We ran B3PW91 on B₂NP (space group I-42d) ((001)-plane biaxial strain: -2.4%) and found that its calculated bandgap is 3.52 eV.

We ran r2SCAN+SOC on C₁₅H₁₂Br₂N₂O₃ (space group Cc) and found that its valence-band spin splitting Δ_v is 0.00 meV and its conduction-band spin splitting Δ_c is 0.00 meV.

We ran r²SCAN on SrIrGaAl₃ (space group Pmma) and found that its N_4d(E_F) of Sr in states/(eV·Sr atom) is 0.26, its N_5d(E_F) of Ir in states/(eV·Ir atom) is 0.24, its N_4s(E_F) of Ga in states/(eV·Ga atom) is 0.014, its N_4p(E_F) of Ga in states/(eV·Ga atom) is 0.28 and its N_3p(E_F) of Al in states/(eV·Al atom) is 0.22.

We ran r2SCAN+rVV10 on the interface between Au(001) and V-terminated VB₂(0001) (aluminium diboride type) and found that its work of separation is 4.00 J m-2, its adhesion energy W_ad (capped at twice the metal's surface energy) is 2.79 J m-2, its contact angle θ is 0 ° and its interlayer distance at the interface is 2.08 Å.

We ran HSE on Au migration by the interstitial mechanism in AlN (wurtzite, charge +1) (remark: r2SCAN's value in the smaller cell, where this and the later corrections are taken, differs from the larger cell's by 0.26 eV; this method missed its lab check) and found that its (0 0 1) in-plane migration barrier is 1.13 eV.

When NaCmMo2O8 (space group I-4) is calculated with r²SCAN, the electron effective mass m* is 2.30 m₀.

When Cu3Au-type MnPt₃ ((110)-plane biaxial strain: -1.6%) is calculated with r²SCAN, the density is 18.09 g/cc, the nearest-neighbor distance averaged over all atoms is 2.720 Å, the minimum distance from Pt to its nearest neighbors is 2.720 Å, the distance from platinum to the furthest atom in its first coordination sphere is 2.808 Å and the lattice strain Δd/d_0 of the (110) planes is 1.585 %.

We ran r2SCAN+rVV10 on a film of CuSe₂(010) on rhombohedral Al₂O₃(01-12) and found that its minimum atom–atom distance between film and substrate is 2.66 Å and its interfacial dipole is -0.23 eV.

We ran r2SCAN+rVV10 on InAlS₃ (space group Cmc2₁) (for T = 600 K) and found that its median free path ℓ of the phonons that carry heat is 41 nm, its median phonon group velocity (heat-carrying modes) is 2.6 km s⁻¹ and its median relaxation time of heat-carrying phonons is 14 ps.

When La₂CuGa₁₀ (space group I4/mmm) is calculated with r²SCAN, the absorptive part of the interband relative permittivity at 0.5 eV is 69, the absorptive part of the interband relative permittivity at 0.75 eV is 46, the absorptive part of the interband relative permittivity at 1 eV is 41, the absorptive part of the interband relative permittivity at 1.25 eV is 35, the absorptive part of the interband relative permittivity at 1.5 eV is 36 and the absorptive part of the interband relative permittivity at 2 eV is 30.

When titanium (space group P6/mmm) (for T = 600 K) is calculated with r²SCAN (remark: metallic, and in good metals electrons carry most of the heat; by r2SCAN, their part is 13 W/(m K) at 300 K; the lattice part leaves out scattering by electrons, so may be too high), the κ_lat (a axis) is 6.1 W/(m K), the κ_ph ∥ b is 6.1 W/(m K) and the c-axis lattice thermal conductivity is 15 W/(m K).

When Pb₃ZnSTe₂Se (space group Pm) is calculated with GGA-PBEsol, the electron effective mass m* is 0.20 m₀.

We ran r²SCAN on Fe₂Ru₃Al (space group Cmmm) and found that its bulk modulus K is 232 GPa.

We ran r²SCAN on ZrRuZn₁₁ (space group C2/m) and found that its size of the Ru NMR quadrupolar coupling C_Q is 31.0 MHz and its position of the highest-frequency peak in the ruthenium NQR spectrum is 9.24 MHz.

We ran r²SCAN on ZrGeSb(101) surface (space group P4/nmm) (terminated by Sb over Ge) and found that its direction-averaged surface stress (tensile positive) is 1.2 N/m.

We ran r²SCAN on Zr₃RhPt₂Zn₃ (space group P-62m) and found that its CIELAB lightness is 77, its CIE 1976 a* coordinate is 0.00, its yellowness (b*) is -1 and its colour coordinate C* (CIELAB) is 1.